Computed values

We ran DFT-r2SCAN on Zn11In in No. 141 and found that its volume of the conventional unit cell (48 atoms) is 760.8 Å³.
We ran HISS on TaCo2Al5 in No. 10 and found that its volume of the conventional unit cell (Z = 1) is 110.4 Å³.
We ran DFT-PBE on K2La2Hf3O10 in I4/mmm and found that its volume of the conventional unit cell is 518.7 Å³, its number of atoms in the cell is 34 and its volume per atom is 15.26 Å³.
We ran r2SCAN+rVV10 on ZnV2Si21O48 in C2 and found that its volume of the conventional unit cell (Z = 2) is 1817 Å³ and its volume per atom is 12.62 Å³.